Calculations on zinc-blende SiGe with GFN1-xTB (tight binding) yield a unit cell volume of 185.1 Å³ and a number of formula units Z of 4. Calculations on AgZr2 (#139) with r2SCAN yield a unit cell volume (6 atoms) of 127.7 Å³. Calculations on AuV4C2Sb (#187) with r2SCAN yield a unit cell volume of 104.0 Å³, a number of formula units Z of 1 and a volume per atom of 13.00 Å³. With r²SCAN+rVV10, we obtain for CoLi2Cl4 (#65) a unit cell volume (14 atoms) of 258.4 Å³. Calculations on InSbS2 (#187) with PBEsol yield a unit cell volume (Z = 1) of 101.3 Å³. Calculations on NbLi2SbSe6 (#148) with PET-OMAD-S (machine-learned potential) yield a unit cell volume (hexagonal axes, 30 atoms) of 648.2 Å³. Calculations on In2PBi (#156) with LDA yield a unit cell volume (8 atoms) of 243.0 Å³. With r2SCAN, we obtain for GaPd2Mg (#225) a unit cell volume of 238.2 Å³, a number of formula units Z of 4 and a volume per atom of 14.89 Å³. Calculations on ordered W0.375Mo0.625 (#12) with EAM (force field) yield a unit cell volume (16 atoms) of 252.7 Å³ and a volume per atom of 15.80 Å³. Calculations on B1 niobium monocarbide with PBE yield a unit cell volume (Z = 4) of 90.22 Å³. With LDA, we obtain for NaC (sodium carbide) (#71) a unit cell volume of 131.6 Å³ and a number of formula units Z of 4. With PBEsol, we obtain for Ca3CdO4 (Cmmm) a unit cell volume of 214.7 Å³ and a number of atoms in the cell of 16. Calculations on Rh (rhodium metal) (#189) with r2SCAN yield a unit cell volume of 236.3 Å³ and a number of atoms in the cell of 16. With vdW-DF-cx, we obtain for Cu2ZnSnS4 (I-4) a unit cell volume of 322.1 Å³ and a number of atoms in the cell of 16. Calculations on Sr3Lu2O5Br2 (I4/mmm) with HSE06 yield a unit cell volume (Z = 2) of 464.4 Å³. With r2SCAN, we obtain for LiBe2AlF8 (C2/m) a unit cell volume (Z = 2) of 259.0 Å³ and a volume per atom of 10.79 Å³. With HSE06, we obtain for Ba2HfReO6 (P4/mmm) a unit cell volume of 138.4 Å³ and a number of atoms in the cell of 10. With r²SCAN+D3(BJ)+SOC, we obtain for WMoN2 (Amm2) a unit cell volume (16 atoms) of 160.8 Å³. Calculations on C9H10As2 (#4) with r²SCAN+D3(BJ) yield a unit cell volume (Z = 2) of 479.9 Å³. With r2SCAN, we obtain for Th4B12O36P4 (#2) a unit cell volume (Z = 1) of 780.6 Å³. Calculations on BaHfP2O8 (P-3m1) with PBEsol yield a unit cell volume of 178.6 Å³, a number of atoms in the cell of 12 and a volume per atom of 14.88 Å³. Calculations on Sc2Ru3Pt (R-3m) with r2SCAN yield a unit cell volume (hexagonal axes, 18 atoms) of 295.9 Å³. Calculations on Si8C3Ge5 (#6) with GFN1-xTB (tight binding) yield a unit cell volume of 298.5 Å³ and a number of formula units Z of 1. Calculations on Al6Li2FrSb3Te6 (#115) with r2SCAN yield a unit cell volume of 569.0 Å³, a number of formula units Z of 1 and a volume per atom of 31.61 Å³. Calculations on Al3PtIrW3 (#143) with r2SCAN yield a unit cell volume (Z = 3) of 363.4 Å³. Calculations on Ti2SeS3 (#164) with r²SCAN+rVV10 yield a unit cell volume of 240.1 Å³ and a number of formula units Z of 2. Calculations on HfO2 (hafnia) (#137) with PET-OMAD-S (machine-learned potential) yield a unit cell volume (6 atoms) of 65.20 Å³. With r2SCAN, we obtain for AgRbTe (#129) a unit cell volume of 198.6 Å³ and a number of formula units Z of 2. Calculations on InCl3 (indium(III) chloride) (#12) with rVV10 yield a unit cell volume of 429.4 Å³ and a number of formula units Z of 4. With r2SCAN, we obtain for Li4CrSbO6 (C2) a unit cell volume (24 atoms) of 219.4 Å³. Calculations on Hf3ZrN4 (P-6m2) with r2SCAN yield a unit cell volume of 93.78 Å³ and a number of formula units Z of 1. With PBE, we obtain for NiAuAl (I-4m2) a unit cell volume of 102.7 Å³ and a number of atoms in the cell of 6.